DFT results

- Zr2Rh (space group P6222): PBEsol density ρ 8.22 g/cm^3, N(E_F) 1.06 per eV per atom
- Cu2InCrS4 (space group Cm): r²SCAN polar well depth 33.5 meV per atom
- KTaSe3 (space group Pnma): r2SCAN+rVV10 density ρ 5.54 g/cm^3, E_coh 4.56 eV atom⁻¹, N(E_F) 0.16 per eV per atom
- InGaS2 (space group R3m): the Wannier-Mott model (on r2SCAN's masses and permittivity) a_exc (Wannier-Mott) 20.7 Å, exciton binding energy in the hydrogenic Wannier model 0.061 eV
- RbAsF6 (rubidium hexafluoroarsenate) (space group R-3): PBE density ρ 2.33 g/cm^3, E_hull (compound itself excluded from the hull) 8 meV per atom, E_coh 3.76 eV atom⁻¹
- CsAu (cesium auride) (space group Pm-3m), [001] axis strained uniaxially by -3.6%: r²SCAN harmonic average of the effective mass of holes over crystal directions 0.174 m_0
- Ca2NI (space group R-3m): r²SCAN density ρ 4.03 g/cm^3, E_hull (compound itself excluded from the hull) -67 meV per atom, E_coh 3.93 eV atom⁻¹
- SrIBr (space group Pnma): PBEsol ΔSCF estimate estimated E_C − E_5d(Ce³⁺) 1.10 eV
- TiGe2 (titanium digermanide) (space group Cmcm): PBE density ρ 6.52 g/cm^3, E_hull (compound itself excluded from the hull) 11 meV per atom, E_coh 4.66 eV atom⁻¹, N(E_F) 0.32 per eV per atom [experiment: TiGe2 (TiSi2 type, Fddd): density 6.69 g/cm³ (X-ray)]
- La2Pt3Ge5 (space group Ibam): r²SCAN net magnetization 0.00 Bohr magnetons per atom
- 3R-LaCuO2: LDA lowest ω_opt(Γ) (< 0 if imaginary) 116.2 cm⁻¹
- La2Cu2Br (space group P-6m2): r2SCAN+rVV10 ΔE_f -0.77 eV atom⁻¹